{"formula": "In₅Ir₂Ba", "sg": "Immm", "xc": "r²SCAN", "distance to the convex hull [meV per atom]": 0.0, "cohesive energy per atom [eV/atom]": 3.96, "N(E_F) [per eV per atom]": 0.48, "Sommerfeld constant without mass enhancement [mJ/(mol K²)]": 9.04, "crystal density [g/cm³]": 9.33, "formation energy per atom including spin-orbit coupling [eV/atom]": -0.422}
{"formula": "V₂Sr₃H₂O₅", "sg": "Immm", "xc": "r²SCAN", "C_V at 50 K [J/(mol K)]": 32, "C_V at 100 K [J/(mol K)]": 98, "C_V at 200 K [J/(mol K)]": 179, "C_V at 298 K [J/(mol K)]": 220, "C_V at 600 K [J/(mol K)]": 268, "C_V at 1000 K [J/(mol K)]": 286}
{"formula": "Ga₃Ru₂Ca", "sg": "P6/mmm", "xc": "PBEsol+DMFT", "electronic specific heat coefficient [mJ/(mol K²)]": 15.012}
{"formula": "HfNbPtS6", "sg": "P3m1", "case": "on the lattice of HfTiPtS6", "xc": "PBEsol+DMFT", "electronic specific heat coefficient [mJ/(mol K²)]": 7.668}